Formula, Symmetry, Case, Theory, Calculated VBM–CBM gap [eV]
Sn₃AlCd₃Cu₈GdSe₄S₁₂, "Pm, #6", -, DFT-HSE06, 1.1
SrN (strontium mononitride), "C2/m, #12", -, DFT-HSE06, 1.0
InTlB₂O₆, "R-3, #148", "-3% biaxial strain in the (11-20) plane, other dimensions held", HSE06@PBE, 3.7
Ag₂Cu₃Pt, "P-3m1, #164", on the lattice of NiCu3Ag2, DFT-r2SCAN, 0.0
BaRuSb, P4/nmm, -, PBEsol+DMFT, 0.0
Ca4AsSbO, I4mm, +1.6% biaxial strain in the (100) plane, PBEsol+D3, 1.0
AgBOF2, P21/c, -, DFT-HSE06, 4.2
Ti₃MnS₆, "R-3, #148", -, DFT-HSE06, 0.4